DFT results

* TiNi2Al5 [P2/m]: PBEsol frequency of the lowest Γ-point optical mode (negative values denote imaginary frequencies) -38.70 cm⁻¹
* ScVO4 [Cmcm]: r2SCAN frequency of the lowest Γ-point optical mode (negative values denote imaginary frequencies) 142.0 cm⁻¹, orientation-averaged phonon thermal conductivity at 300 K 10.69 W m-1 K-1, average lattice thermal conductivity of the isotopically pure crystal at 300 K 10.70 W m-1 K-1
* HfMo3Se2Te6 [P3m1]: rVV10 frequency of the lowest Γ-point optical mode (negative values denote imaginary frequencies) 12.71 cm⁻¹
* Mo3Co3Al2 [R32], P = 12 GPa: EAM (force field) frequency of the lowest Γ-point optical mode (negative values denote imaginary frequencies) 74.63 cm⁻¹
* MoNiAl2 [Fm-3m]: r2SCAN frequency of the lowest Γ-point optical mode (negative values denote imaginary frequencies) 190.3 cm⁻¹, electron-phonon coupling constant λ 1.081, electronic mean free path at T = 300 K 2.153 nm
* CaLi4P2 [R-3m]: r2SCAN frequency of the lowest Γ-point optical mode (negative values denote imaginary frequencies) 147.4 cm⁻¹
* TaPt2 [Cmcm], +4.5% shear strain between [001] and [100]: HSE06 frequency of the lowest Γ-point optical mode (negative values denote imaginary frequencies) 49.06 cm⁻¹
* Ta2Mn2Ir3Rh [Fmmm]: MACE-MPA-0 (machine-learned potential) frequency of the lowest Γ-point optical mode (negative values denote imaginary frequencies) 64.88 cm⁻¹
* InSnSb [P3m1], +0.75% uniaxial strain along [0001]: PBEsol frequency of the lowest Γ-point optical mode (negative values denote imaginary frequencies) 84.45 cm⁻¹
* CsCaInBr2Cl4 [C2]: PET-OMat-S (machine-learned potential) frequency of the lowest Γ-point optical mode (negative values denote imaginary frequencies) 28.56 cm⁻¹
* CrAs2 [P-6m2]: WC frequency of the lowest Γ-point optical mode (negative values denote imaginary frequencies) 167.4 cm⁻¹
* Ti4RuAg [P4/mmm]: HSE06 frequency of the lowest Γ-point optical mode (negative values denote imaginary frequencies) 89.94 cm⁻¹
* Rh2InSn3 [Fmm2]: PET-OMat-S (machine-learned potential) frequency of the lowest Γ-point optical mode (negative values denote imaginary frequencies) 84.11 cm⁻¹
* rutile GeO2 [P42/mnm]: AM05 frequency of the lowest Γ-point optical mode (negative values denote imaginary frequencies) 147.6 cm⁻¹
* Rb2CdF4 [I4/mmm]: r2SCAN frequency of the lowest Γ-point optical mode (negative values denote imaginary frequencies) 57.87 cm⁻¹
* CsRbI2 [P4/mmm]: r2SCAN frequency of the lowest Γ-point optical mode (negative values denote imaginary frequencies) 39.89 cm⁻¹
* YAl2N3 [Cmc21]: PBEsol frequency of the lowest Γ-point optical mode (negative values denote imaginary frequencies) 146.3 cm⁻¹, orientation-averaged phonon thermal conductivity at 300 K 16.95 W m-1 K-1, average lattice thermal conductivity of the isotopically pure crystal at 300 K 16.96 W m-1 K-1
* CaCu2SiS4 [I-42m], keeping the SrCu2SiS4 lattice: r2SCAN frequency of the lowest Γ-point optical mode (negative values denote imaginary frequencies) 55.60 cm⁻¹, mean clamped-ion dielectric constant 6.354, long-wavelength index of refraction (isotropic average) 2.521
* Ag4TiTe4 [I-42m], -4.5% biaxial strain in the (110) plane: PBEsol frequency of the lowest Γ-point optical mode (negative values denote imaginary frequencies) 20.50 cm⁻¹
* SrInCuS2Se [Cmcm]: PET-OMat-S (machine-learned potential) frequency of the lowest Γ-point optical mode (negative values denote imaginary frequencies) 29.89 cm⁻¹
* δ-Pd2Al3 [P-3m1]: MEAM (force field) frequency of the lowest Γ-point optical mode (negative values denote imaginary frequencies) 90.45 cm⁻¹
* Pb6CdTe7 [I4/mmm]: PBEsol frequency of the lowest Γ-point optical mode (negative values denote imaginary frequencies) -41.97 cm⁻¹
* SrMgPd2Zn2 [P-3m1]: r2SCAN frequency of the lowest Γ-point optical mode (negative values denote imaginary frequencies) 61.65 cm⁻¹
* Al5As4Sb [I-4], -1.6% uniaxial strain along [001]: r2SCAN frequency of the lowest Γ-point optical mode (negative values denote imaginary frequencies) 105.2 cm⁻¹, orientation-averaged phonon thermal conductivity at 300 K 50.26 W m-1 K-1, phonon thermal conductivity κ_ph in the plane normal to c at 300 K 51.01 W m-1 K-1, c-axis κ_lat at 300 K 48.77 W m-1 K-1, average lattice thermal conductivity of the isotopically pure crystal at 300 K 50.93 W m-1 K-1